DFT results

compound; space group; method; V/N [Å^3/atom]
CuPdLaP2; I-4m2; DFT-r2SCAN; 17.1